DFT results

r2SCAN+rVV10 predicts that monoclinic C14H9Cu2N5S2 [#4] has a H 1s orbital occupancy per atom of 0.6, an occupied H 1s band centre relative to the VBM of -7.24 eV, a S 3p orbital occupancy per atom of 4.4 and an occupied S 3p band centre relative to the VBM of -4.25 eV.
r2SCAN predicts that Ca3Pd2Ge7 [Cmmm] has a Pd 4d orbital occupancy per atom of 9.3, a DOS-weighted average of E − EF over occupied Pd 4d states of -3.96 eV, a Ge 4s orbital occupancy per atom of 1.6, a DOS-weighted average of E − EF over occupied Ge 4s states of -8.33 eV, a Ge 4p orbital occupancy per atom of 2.9 and a DOS-weighted average of E − EF over occupied Ge 4p states of -3.03 eV.
r2SCAN predicts that SrY2InO [P4/mmm] has an Y 4d orbital occupancy per atom of 2.0, a DOS-weighted average of E − EF over occupied Y 4d states of -2.20 eV, an In 5s orbital occupancy per atom of 1.3, a DOS-weighted average of E − EF over occupied In 5s states of -5.83 eV, an In 5p orbital occupancy per atom of 2.9 and a DOS-weighted average of E − EF over occupied In 5p states of -1.76 eV.
r2SCAN predicts that cubic PrTl3 [#221] has a Pr 5d orbital occupancy per atom of 2.3, a DOS-weighted average of E − EF over occupied Pr 5d states of -1.94 eV, a Tl 6s orbital occupancy per atom of 1.4, a DOS-weighted average of E − EF over occupied Tl 6s states of -6.20 eV, a Tl 6p orbital occupancy per atom of 1.7 and a DOS-weighted average of E − EF over occupied Tl 6p states of -2.49 eV.